When NbBaS3 (No. 221) is calculated with r²SCAN, the volume-normalized absorption cross section of a small nanosphere in water (400–700 nm) is 9.6 μm²/μm³ and the volume-normalized absorption cross section of a small nanosphere in water (700–1350 nm) is 17 μm²/μm³.
When Co2MnHf (No. 225) is calculated with r²SCAN, the volume-normalized absorption cross section of a small nanosphere in water (400–700 nm) is 9.4 μm²/μm³ and the volume-normalized absorption cross section of a small nanosphere in water (700–1350 nm) is 6.3 μm²/μm³.
When AlPt2MgLi4 (No. 115) is calculated with r²SCAN, the volume-normalized absorption cross section of a small nanosphere in water (400–700 nm) is 29 μm²/μm³ and the volume-normalized absorption cross section of a small nanosphere in water (700–1350 nm) is 3.0 μm²/μm³.
When Pt4Pd4Nb (No. 139) is calculated with r²SCAN, the volume-normalized absorption cross section of a small nanosphere in water (400–700 nm) is 8.9 μm²/μm³ and the volume-normalized absorption cross section of a small nanosphere in water (700–1350 nm) is 3.4 μm²/μm³.
When Al8AgPd2 (No. 12) is calculated with r²SCAN, the volume-normalized absorption cross section of a small nanosphere in water (400–700 nm) is 8.7 μm²/μm³ and the volume-normalized absorption cross section of a small nanosphere in water (700–1350 nm) is 3.8 μm²/μm³.
When RhTa2S6 (No. 12) is calculated with r2SCAN+rVV10, the volume-normalized absorption cross section of a small nanosphere in water (400–700 nm) is 8.8 μm²/μm³ and the volume-normalized absorption cross section of a small nanosphere in water (700–1350 nm) is 6.4 μm²/μm³.
We ran r²SCAN on Ca2PdGa6 (P-3m1) and found that its volume-normalized absorption cross section of a small nanosphere in water (400–700 nm) is 16 μm²/μm³ and its volume-normalized absorption cross section of a small nanosphere in water (700–1350 nm) is 3.3 μm²/μm³.
When Al5Pd2Ca (No. 71) is calculated with r²SCAN, the volume-normalized absorption cross section of a small nanosphere in water (400–700 nm) is 16 μm²/μm³ and the volume-normalized absorption cross section of a small nanosphere in water (700–1350 nm) is 5.1 μm²/μm³.
We ran r²SCAN on Zr2PdPt (Amm2) and found that its volume-normalized absorption cross section of a small nanosphere in water (400–700 nm) is 16 μm²/μm³ and its volume-normalized absorption cross section of a small nanosphere in water (700–1350 nm) is 5.0 μm²/μm³.
We ran r²SCAN on Ni4Ca3Si4 (No. 71) and found that its volume-normalized absorption cross section of a small nanosphere in water (400–700 nm) is 27 μm²/μm³ and its volume-normalized absorption cross section of a small nanosphere in water (700–1350 nm) is 7.0 μm²/μm³.
When Rh3ZrGe2 (No. 194) is calculated with r²SCAN, the volume-normalized absorption cross section of a small nanosphere in water (400–700 nm) is 9.8 μm²/μm³ and the volume-normalized absorption cross section of a small nanosphere in water (700–1350 nm) is 5.5 μm²/μm³.
We ran r²SCAN on La2Ge3Si (No. 25) and found that its volume-normalized absorption cross section of a small nanosphere in water (400–700 nm) is 16 μm²/μm³ and its volume-normalized absorption cross section of a small nanosphere in water (700–1350 nm) is 5.5 μm²/μm³.
We ran r²SCAN on Cr2GeC (chromium germanium carbide) (No. 166) and found that its volume-normalized absorption cross section of a small nanosphere in water (400–700 nm) is 13 μm²/μm³ and its volume-normalized absorption cross section of a small nanosphere in water (700–1350 nm) is 3.7 μm²/μm³.
When Sn3Al3La2 (No. 47) is calculated with r²SCAN, the volume-normalized absorption cross section of a small nanosphere in water (400–700 nm) is 14 μm²/μm³ and the volume-normalized absorption cross section of a small nanosphere in water (700–1350 nm) is 3.0 μm²/μm³.
We ran r²SCAN on Sc2YSe3 (No. 71) and found that its volume-normalized absorption cross section of a small nanosphere in water (400–700 nm) is 42 μm²/μm³ and its volume-normalized absorption cross section of a small nanosphere in water (700–1350 nm) is 9.5 μm²/μm³.
When CuNi4Y2Ge3 (No. 115) is calculated with r²SCAN, the volume-normalized absorption cross section of a small nanosphere in water (400–700 nm) is 23 μm²/μm³ and the volume-normalized absorption cross section of a small nanosphere in water (700–1350 nm) is 6.6 μm²/μm³.